DFT results

When Bi₈B₂₇O₃₆F₉ [P1, no. 1] (NM calculation) is calculated with r2SCAN+rVV10, the volume is 13.2 Å³/atom.
We ran DFT-PBEsol on U₂Ni₃Si [P6₃/mmc, no. 194] and found that its density is 13.28 g/cm³ and its states at Fermi level is 1.78 per eV per atom.
We ran DFT (r2SCAN) on Sr2CoO4 [I4/mmm] and found that its density is 5.61 g/cm³, its cohesive energy is 5.10 eV/atom and its states at Fermi level is 0.36 per eV per atom.
When rutile-type manganous fluoride (double counting: following, kelvin: 600) is calculated with PBEsol+DMFT at 600 K, the magnetic ions' share of the states at the poorer edge of the gap by DMFT, taken as 0 if there is no gap or a wide band sets it is 0.0 % and the mean lasting moment of the Mn atoms by DMFT is 4.9 μB.
When Magnéli phase V₅O₉ is calculated with r2SCAN+U, the largest atomic moment is 1.41 μB, the magnetisation is 0.57 T and the lead of parallel spins over the best other order is 7 meV per magnetic atom.
We ran DFT-PBE on ZnMnO₃ [R3c, no. 161] and found that its density is 5.76 g/cm³, its energy above competing phases is 87 meV/atom and its cohesive energy is 4.38 eV/atom.
When GaBP2 [P3m1] is calculated with DFT-PBEsol (remark: doubtful: the gap is so narrow that the bands may be inverted), the mean electron effective mass is 0.32 m_e.
We ran HSE06, with the vacuum from r2SCAN+rVV10 on the (1 1 2) face of HgZnGeS₄ [I4̄, no. 82] and found that its surface ionisation energy by HSE06 is 7.84 eV and its surface electron affinity by HSE06 is 5.35 eV.